{"compound": "BaSe(100) (Fm-3m)/CaZn2P2(0001) (P-3m1)", "method": "r2SCAN+rVV10 with HSE06 band edges", "valence band offset ΔEv (positive if lower in CaZn2P2) [eV]": -1.44, "conduction band offset ΔEc (positive if lower in CaZn2P2) [eV]": -0.26}
{"compound": "Pnma Sb2S3(101) on Cc Cu2GeS3(010)", "method": "r2SCAN+rVV10 with HSE06 band edges", "valence band offset ΔEv (positive if lower in Cu2GeS3) [eV]": -1.02, "conduction band offset ΔEc (positive if lower in Cu2GeS3) [eV]": -0.46}
{"compound": "Si2N2O(100) (Cmc21)/RbAgO(101) (I4/mmm)", "method": "r2SCAN+rVV10 with HSE06 band edges", "valence band offset ΔEv (positive if lower in RbAgO) [eV]": -2.91, "conduction band offset ΔEc (positive if lower in RbAgO) [eV]": 0.86}
{"compound": "SrTiN2(001) (P4/nmm)/ZrO2(001) (P42/nmc)", "method": "r2SCAN+rVV10 with HSE06 band edges", "valence band offset ΔEv (positive if lower in ZrO2) [eV]": 3.76, "conduction band offset ΔEc (positive if lower in ZrO2) [eV]": -0.01}
{"compound": "CuInS2(110) (I-42d)/BeTe(110) (F-43m)", "method": "r2SCAN+rVV10", "valence band offset ΔEv (positive if lower in BeTe) [eV]": -0.10}
{"compound": "NaF(100) (Fm-3m)/MgBr2(0001) (P-3m1)", "method": "r2SCAN+rVV10 with HSE06 band edges", "valence band offset ΔEv (positive if lower in MgBr2) [eV]": -0.71, "conduction band offset ΔEc (positive if lower in MgBr2) [eV]": 2.67}
{"compound": "P63/mmc Na3As(10-11) on Fm-3m RbBr(100)", "method": "r2SCAN+rVV10 with HSE06 band edges", "valence band offset ΔEv (positive if lower in RbBr) [eV]": 4.11, "conduction band offset ΔEc (positive if lower in RbBr) [eV]": -0.530}
{"compound": "ScAlN2(010) (Pmc21) [wurtzite (10-10)]/TaON(100) (P21/c), fit 2", "method": "r2SCAN+rVV10 with HSE06 band edges", "valence band offset ΔEv (positive if lower in TaON) [eV]": 0.979, "conduction band offset ΔEc (positive if lower in TaON) [eV]": 2.11}
{"compound": "SnSe2(0001) (P-3m1)/MoO3(100) (Pnma)", "method": "r2SCAN+rVV10 with HSE06 band edges", "valence band offset ΔEv (positive if lower in MoO3) [eV]": 2.55, "conduction band offset ΔEc (positive if lower in MoO3) [eV]": 0.618}
{"compound": "Gd2O3(110) (Ia-3)/SiC(110) (F-43m)", "method": "r2SCAN+rVV10 with HSE06 band edges", "remark": "4f levels left out", "valence band offset ΔEv (positive if lower in SiC) [eV]": -1.81, "conduction band offset ΔEc (positive if lower in SiC) [eV]": 1.36}
{"compound": "GaAs(110) (F-43m)/ScAlN2(110) (Pmc21) [wurtzite (10-10)]", "method": "r2SCAN+rVV10 with HSE06 band edges", "valence band offset ΔEv (positive if lower in ScAlN2) [eV]": 1.83, "conduction band offset ΔEc (positive if lower in ScAlN2) [eV]": -1.07}
{"compound": "CaMg2Bi2(0001) (P-3m1)/K2Se(111) (Fm-3m)", "method": "r2SCAN+rVV10 with HSE06 band edges", "valence band offset ΔEv (positive if lower in K2Se) [eV]": 2.25}
{"compound": "Ge(100) (Fd-3m)/ZnGeAs2(100) (I-42d), fit 2", "method": "r2SCAN+rVV10 with HSE06 band edges", "remark": "this method missed its lab check", "valence band offset ΔEv (positive if lower in ZnGeAs2) [eV]": 0.25, "conduction band offset ΔEc (positive if lower in ZnGeAs2) [eV]": -0.10}
{"compound": "AlAs(100) (F-43m)/ZnSe(100) (F-43m), fit 2", "experimental value": "the interface of AlAs with ZnSe: valence band offset = 0.2 eV (in size, (001) face, Se-rich interface)", "method": "r2SCAN+rVV10 with dielectric-dependent hybrid r2SCAN band edges", "valence band offset ΔEv (positive if lower in ZnSe) [eV]": 0.24}
{"compound": "WSe2(0001) (P63/mmc)/NbO2(100) (I41/a)", "method": "r2SCAN+rVV10 with HSE06 band edges", "valence band offset ΔEv (positive if lower in NbO2) [eV]": 0.06, "conduction band offset ΔEc (positive if lower in NbO2) [eV]": -0.04}
{"compound": "P21/c La2Si2O7(001) on R-3c PrAlO3(10-11)", "method": "r2SCAN+rVV10 with HSE06 band edges", "remark": "4f levels left out", "valence band offset ΔEv (positive if lower in PrAlO3) [eV]": -0.53, "conduction band offset ΔEc (positive if lower in PrAlO3) [eV]": 0.98}